Calculated properties

formula	space group	theory	minimum germanium–chlorine bond distance d_min [Å]	minimum silver–chlorine bond distance d_min [Å]	minimum cesium–chlorine bond distance d_min [Å]
Cs2AgGeCl5	Cmc21	r2SCAN+rVV10	2.36	2.49	3.31